Li2AgAsO4 in I-42m by r2SCAN meta-GGA => EFG Vzz (Li) 0.14 ×10²¹ V/m², asymmetry parameter of the electric field gradient at Li 0.00, magnitude of the Li quadrupole coupling constant 0.135 MHz, highest Li NQR frequency 0.067 MHz, EFG Vzz (Ag) 7.68 ×10²¹ V/m², asymmetry parameter of the electric field gradient at Ag 0.00
Ta2V3Rh in No. 194 by r2SCAN meta-GGA => EFG Vzz (Ta) -1.99 ×10²¹ V/m², asymmetry parameter of the electric field gradient at Ta 0.00, magnitude of the Ta quadrupole coupling constant 153 MHz, highest Ta NQR frequency 32.8 MHz, EFG Vzz (V) -2.81 ×10²¹ V/m², asymmetry parameter of the electric field gradient at V 0.21
Zr3Fe2Zn3 in No. 189 by r2SCAN meta-GGA => EFG Vzz (Zn) 4.38 ×10²¹ V/m², asymmetry parameter of the electric field gradient at Zn 0.92, magnitude of the Zn quadrupole coupling constant 12.9 MHz, highest Zn NQR frequency 3.46 MHz
Hf2Co21B6 in Fm-3m by r2SCAN meta-GGA => EFG Vzz (Hf) 0.00 ×10²¹ V/m², EFG Vzz (B) 0.31 ×10²¹ V/m², asymmetry parameter of the electric field gradient at B 0.00, magnitude of the B quadrupole coupling constant 0.303 MHz, highest B NQR frequency 0.152 MHz
Mg2CoNiGe2 in Ibam by r2SCAN meta-GGA => EFG Vzz (Mg) -0.91 ×10²¹ V/m², asymmetry parameter of the electric field gradient at Mg 0.07, magnitude of the Mg quadrupole coupling constant 4.39 MHz, highest Mg NQR frequency 1.32 MHz, EFG Vzz (Co) -0.31 ×10²¹ V/m², asymmetry parameter of the electric field gradient at Co 0.21
La3NiGa8Al2 in Pmmm by r2SCAN meta-GGA => EFG Vzz (Ni) -1.87 ×10²¹ V/m², asymmetry parameter of the electric field gradient at Ni 0.73, magnitude of the Ni quadrupole coupling constant 7.32 MHz, highest Ni NQR frequency 3.97 MHz, EFG Vzz (Al) 3.08 ×10²¹ V/m², asymmetry parameter of the electric field gradient at Al 0.39
Li2AgTcF8 in No. 65 by r2SCAN meta-GGA => EFG Vzz (Li) -0.07 ×10²¹ V/m², asymmetry parameter of the electric field gradient at Li 0.25, magnitude of the Li quadrupole coupling constant 0.067 MHz, highest Li NQR frequency 0.034 MHz, EFG Vzz (Ag) 10.4 ×10²¹ V/m², asymmetry parameter of the electric field gradient at Ag 0.34
VOCl3 in No. 62 by r2SCAN+rVV10 => EFG Vzz (V) -4.83 ×10²¹ V/m², asymmetry parameter of the electric field gradient at V 0.08, magnitude of the V quadrupole coupling constant 6.07 MHz, highest V NQR frequency 1.30 MHz, EFG Vzz (O) -1.46 ×10²¹ V/m², asymmetry parameter of the electric field gradient at O 0.07
Fe3RhSb8 in No. 10 by r2SCAN meta-GGA => EFG Vzz (Rh) 5.31 ×10²¹ V/m², asymmetry parameter of the electric field gradient at Rh 0.70
Bi2Te in No. 141 by r2SCAN+rVV10 => EFG Vzz (Bi) 54.3 ×10²¹ V/m², asymmetry parameter of the electric field gradient at Bi 0.20, magnitude of the Bi quadrupole coupling constant 554 MHz, highest Bi NQR frequency 92.1 MHz, EFG Vzz (Te) 17.3 ×10²¹ V/m², asymmetry parameter of the electric field gradient at Te 0.00
CaPtAl2 in R3m by r2SCAN meta-GGA => EFG Vzz (Ca) -2.97 ×10²¹ V/m², asymmetry parameter of the electric field gradient at Ca 0.00, magnitude of the Ca quadrupole coupling constant 2.93 MHz, highest Ca NQR frequency 0.628 MHz
K2SiCl6 in No. 225 by r2SCAN+rVV10 => EFG Vzz (K) 0.00 ×10²¹ V/m², EFG Vzz (Si) 0.00 ×10²¹ V/m², EFG Vzz (Cl) 18.0 ×10²¹ V/m², asymmetry parameter of the electric field gradient at Cl 0.00, magnitude of the Cl quadrupole coupling constant 35.6 MHz, highest Cl NQR frequency 17.8 MHz
Hf6FeAl2 in No. 189 by r2SCAN meta-GGA => EFG Vzz (Fe) 8.58 ×10²¹ V/m², asymmetry parameter of the electric field gradient at Fe 0.00, EFG Vzz (Al) 3.06 ×10²¹ V/m², asymmetry parameter of the electric field gradient at Al 0.01, magnitude of the Al quadrupole coupling constant 10.9 MHz, highest Al NQR frequency 3.26 MHz
LiTl2IrCl6 in No. 164 by r2SCAN+rVV10 => EFG Vzz (Li) 0.026 ×10²¹ V/m², asymmetry parameter of the electric field gradient at Li 0.00, magnitude of the Li quadrupole coupling constant 0.025 MHz, highest Li NQR frequency 0.013 MHz, EFG Vzz (Tl) 2.61 ×10²¹ V/m², asymmetry parameter of the electric field gradient at Tl 0.00
Tl2AgNp3S8 in Cm by r2SCAN+rVV10 => EFG Vzz (Ag) -1.97 ×10²¹ V/m², asymmetry parameter of the electric field gradient at Ag 0.33
Cs3GeTe3 in No. 15 by r2SCAN+rVV10 => EFG Vzz (Ge) -2.38 ×10²¹ V/m², asymmetry parameter of the electric field gradient at Ge 0.65, magnitude of the Ge quadrupole coupling constant 11.3 MHz, highest Ge NQR frequency 1.81 MHz